DFT results

PBEsol gives FeMg7O8 (P4/mmm, tetragonal) a cell volume V of 149.9 Å³, a number of formula units Z of 1 and a volume per atom of 9.372 Å³.
PBEsol predicts that LiAg (R-3m) has a unit cell volume (hexagonal axes) of 94.57 Å³ and a number of formula units Z of 3.